compound  space group  method  result
Zn5Al4  I4/mmm  r2SCAN meta-GGA  cell volume 273.2 Å³; number of formula units Z 2
WTl$_{6}$O$_{12}$  #148  HSE06 hybrid DFT  cell volume (hexagonal axes) 769.6 Å³; number of atoms in the cell 57; volume per atom 13.50 Å³
PtFeHf$_{2}$Sb$_{2}$  #122  r²SCAN+rVV10  cell volume (24 atoms) 471.9 Å³
VKBrCl$_{5}$  #44  vdW-DF3-opt1  cell volume 427.1 Å³; number of formula units Z 2
Zr$_{3}$ScN$_{4}$  #166  r2SCAN meta-GGA  cell volume (hexagonal axes, Z = 3) 285.4 Å³; volume per atom 11.89 Å³
Ni$_{5}$Ir$_{2}$CoSi$_{8}$  #6  PET-OMat-S (machine-learned potential)  cell volume 204.0 Å³; number of formula units Z 1
Bi$_{2}$Cs$_{3}$  #186  DFT (PBEsol)  cell volume 964.6 Å³; number of formula units Z 4
Ga$_{3}$SrBa$_{2}$  #2  SOGGA11  cell volume (12 atoms) 524.7 Å³; volume per atom 43.72 Å³
VGa2F4  I4/mmm  r2SCAN meta-GGA  cell volume 242.4 Å³; number of formula units Z 2; volume per atom 17.31 Å³
Pt$_{4}$Te$_{3}$S  #121  PET-OMAD-S (machine-learned potential)  cell volume (16 atoms) 386.5 Å³
Fe$_{2}$Ni$_{2}$BaN$_{4}$  #6  r2SCAN meta-GGA  cell volume 926.6 Å³; number of atoms in the cell 72
Rb3Tl3PtO8  R-3m  r2SCAN meta-GGA  cell volume (hexagonal axes, Z = 3) 774.0 Å³; volume per atom 17.20 Å³